Simulation summary

Formula & Symmetry & System & Method & Result \\
\hline
MnNb7S4 & P4mm & double counting: fixed, bands: pbesol, kelvin: 600 & PBEsol+DMFT at 600 K with a fixed double counting & magnetic-ion contribution to the states at the poorer edge of the DMFT gap (0 if there is no gap or a wide band sets it) 0.00 % \\
Mg4VO5 & R-3m & double counting: following, bands: r2scan, kelvin: 600 & r²SCAN+DMFT at 600 K & magnetic-ion contribution to the states at the poorer edge of the DMFT gap (0 if there is no gap or a wide band sets it) 91 % \\
CoNiAs & Amm2 & double counting: fixed, bands: r2scan, kelvin: 600 & r²SCAN+DMFT at 600 K with a fixed double counting & magnetic-ion contribution to the states at the poorer edge of the DMFT gap (0 if there is no gap or a wide band sets it) 0.00 % \\
CMn2 & Pnnm & - & PBEsol+DMFT at 600 K with a fixed double counting & magnetic-ion contribution to the states at the poorer edge of the DMFT gap (0 if there is no gap or a wide band sets it) 0.00 % \\
LuRu2 & P63/mmc & double counting: fixed, kelvin: 600 & PBEsol+DMFT at 600 K with a fixed double counting & magnetic-ion contribution to the states at the poorer edge of the DMFT gap (0 if there is no gap or a wide band sets it) 0.00 % \\
Al4CoFe3 & P4/mmm & j: 0.65, double counting: fixed, bands: pbesol, kelvin: 600 & PBEsol+DMFT at 600 K with J = 0.65 eV and a fixed double counting & magnetic-ion contribution to the states at the poorer edge of the DMFT gap (0 if there is no gap or a wide band sets it) 0.00 % \\
CoFe7Rh6 & R-3 & - & r²SCAN+DMFT at 600 K with a fixed double counting & magnetic-ion contribution to the states at the poorer edge of the DMFT gap (0 if there is no gap or a wide band sets it) 0.00 %; site-averaged persistent magnetic moment μ_Fe in DMFT 2.65 Bohr magnetons \\
Al2Cr3Ti & P-3m1 & double counting: fixed, bands: r2scan, kelvin: 600 & r²SCAN+DMFT at 600 K with a fixed double counting & magnetic-ion contribution to the states at the poorer edge of the DMFT gap (0 if there is no gap or a wide band sets it) 0.00 % \\
B6Ta4Ti & Cmmm & - & PBEsol+DMFT at 600 K with a fixed double counting & magnetic-ion contribution to the states at the poorer edge of the DMFT gap (0 if there is no gap or a wide band sets it) 0.00 % \\
Co2Mg3Ru & P-3m1 & double counting: fixed, bands: r2scan, kelvin: 600 & r²SCAN+DMFT at 600 K with a fixed double counting & magnetic-ion contribution to the states at the poorer edge of the DMFT gap (0 if there is no gap or a wide band sets it) 0.00 % \\
MnMo6NbS16 & P-6m2 & double counting: fixed, bands: r2scan, kelvin: 600 & r²SCAN+DMFT at 600 K with a fixed double counting & magnetic-ion contribution to the states at the poorer edge of the DMFT gap (0 if there is no gap or a wide band sets it) 0.00 % \\
B2Ba2Fe2MgO18P4 & P1 & - & PBEsol+DMFT at 600 K & magnetic-ion contribution to the states at the poorer edge of the DMFT gap (0 if there is no gap or a wide band sets it) 84 % \\
iron(II) telluride & I-4m2 & double counting: fixed, bands: pbesol, kelvin: 600 & PBEsol+DMFT at 600 K with a fixed double counting & magnetic-ion contribution to the states at the poorer edge of the DMFT gap (0 if there is no gap or a wide band sets it) 0.00 %; site-averaged persistent magnetic moment μ_Fe in DMFT 2.84 Bohr magnetons \\
Co5ScSi2 & P4/mmm & double counting: fixed, bands: pbesol, kelvin: 600 & PBEsol+DMFT at 600 K with a fixed double counting & magnetic-ion contribution to the states at the poorer edge of the DMFT gap (0 if there is no gap or a wide band sets it) 0.00 % \\
Ti2N2F & I4/mmm & - & PBEsol+DMFT at 600 K & magnetic-ion contribution to the states at the poorer edge of the DMFT gap (0 if there is no gap or a wide band sets it) 0.00 % \\
GeNiPd & P4/nmm & - & r²SCAN+DMFT at 600 K with a fixed double counting & magnetic-ion contribution to the states at the poorer edge of the DMFT gap (0 if there is no gap or a wide band sets it) 0.00 % \\